Calculated properties

| crystal | symmetry | functional | result | expt. |
|---|---|---|---|---|
| Na3PO4 | Pnma | a learned potential, harmonic, on a structure that the potential relaxed and DFT didn't | first phononic band gap edge ratio from a machine-learned interatomic potential (upper/lower, 1 when there is no gap) 1.27; MLIP zero-point energy E_ZPE 75.4 meV per atom; MLIP vibrational entropy S_vib at 298 K 164.0 J/(mol K) | Na3PO4 (tetragonal, P-421c): standard entropy 173.8 J/(mol K) (298 K) |
| MgPb₂S₂Se | P-3m1 | PBEsol | S at 298.15 K 246.54 J/(mol K) | - |